Calculated properties

Calculations on BaCaH2O2At2 (space group No. 8) with r2SCAN+D3(BJ) yield a static dielectric constant κ of 8.
With r2SCAN and r2SCAN+rVV10, we obtain for Ge5F12 (space group No. 14) a static dielectric constant κ of 21.
With r²SCAN, we obtain for MgScAlO4 (space group No. 160) a static dielectric constant κ of 12.
Calculations on AgCrTeO6 (space group Cc) with r2SCAN and HSE06 yield a static dielectric constant κ of 14.
With r2SCAN+U and PBEsol+U, we obtain for Ba2CrSnO6 (space group I4/mmm) a static dielectric constant κ of 29.
Calculations on CsCaSbCl6 (space group No. 149) with r²SCAN yield a static dielectric constant κ of 8.
Calculations on Cs2CoSeSF (space group No. 8) with GGA-PBEsol (remark: doubtful: it relaxed to a cell whose proportions differ from the given one's by over 8%) yield a static dielectric constant κ of 14.
Calculations on SrP (space group No. 189) with r2SCAN and r2SCAN+rVV10 yield a static dielectric constant κ of 11.
Experimentally, MgSnO3 (phase not stated) has a static permittivity of 33 (ceramic, 293 K, at 1 MHz). Calculations on MgSnO3 (space group No. 161) with r²SCAN yield a static dielectric constant κ of 11.
Calculations on double perovskite Ca2CoReO6 with PBEsol+U yield a static dielectric constant κ of 22.
Calculations on SnSiF6 (space group C2/c) with r²SCAN yield a static dielectric constant κ of 19.